Calculated properties

| crystal | space group | functional | calcium 3d density of states at the Fermi energy per eV per calcium atom | indium 5s density of states at the Fermi energy per eV per indium atom | indium 5p density of states at the Fermi energy per eV per indium atom | aluminum 3p density of states at the Fermi energy per eV per aluminum atom |
|---|---|---|---|---|---|---|
| Ca6In5Al | Cmmm | r²SCAN | 0.31 | 0.040 | 0.44 | 0.48 |